rhombohedral Na₃Li(SO₄)₂·6H₂O (R3c, rhombohedral)
functional: vdW-DF3-opt2
unit cell volume (hexagonal axes): 1828 Å³
number of formula units Z: 6

La4SiBi2 (I-42d)
functional: r2SCAN+rVV10
unit-cell volume (28 atoms): 904.7 Å³

orthorhombic Ti₄NbW₃Cu₄ (Amm2, orthorhombic)
functional: MACE-MPA-0 (machine-learned potential)
cell volume (24 atoms): 361.7 Å³

triclinic BP₂H₅ (P1, triclinic)
functional: r2SCAN+rVV10
unit cell volume (8 atoms): 89.20 Å³

monoclinic KLiZrTe₃ (P2₁/m, monoclinic)
functional: r2SCAN+rVV10
unit cell volume: 376.0 Å³
number of atoms in the cell: 12
volume per atom: 31.33 Å³

Er2Ni2Ga (Immm)
functional: DFT-r2SCAN
cell volume: 176.7 Å³
number of formula units Z: 2

monoclinic In₃GaSb₂N₂ (Pm, monoclinic)
functional: PET-OMat-S (machine-learned potential)
cell volume V: 185.9 Å³
number of formula units Z: 1

rhombohedral V₂CS (R3̄m, rhombohedral)
functional: DFT-PBEsol
unit cell volume (hexagonal axes): 132.9 Å³
number of atoms in the cell: 12

Sc3CoAg2 (Cmmm)
functional: DFT-r2SCAN
cell volume: 445.2 Å³
number of atoms in the cell: 24

orthorhombic Y₂Mn₃RuSi₄ (C222, orthorhombic)
functional: DFT-PBEsol
remark: doubtful: it relaxed to a cell whose proportions differ from the given one's by over 8%
unit cell volume: 309.1 Å³
number of formula units Z: 2
volume per atom: 15.46 Å³

orthorhombic MgCd₂Hg₂Te₅ (Imm2, orthorhombic)
functional: DFT-HSE06
unit cell volume (20 atoms): 700.4 Å³

CrSi2 (P6422)
functional: DFT-PBE
volume of the conventional unit cell (Z = 3): 107.0 Å³

YCo2Ni2Sn (Cmmm)
functional: SCAN+rVV10
volume of the conventional unit cell: 183.7 Å³
number of formula units Z: 2

Sc2C (R-3m)
functional: DFT-PBEsol
unit cell volume (hexagonal axes): 155.3 Å³
number of formula units Z: 3

tetragonal CaPtSiN (P4/nmm, tetragonal)
functional: TPSS
volume of the conventional unit cell (8 atoms): 128.4 Å³
volume per atom: 16.05 Å³

rhombohedral KYS₂ (R3̄m, rhombohedral)
functional: PET-OMAD-S (machine-learned potential)
unit cell volume (hexagonal axes): 300.0 Å³
number of atoms in the cell: 12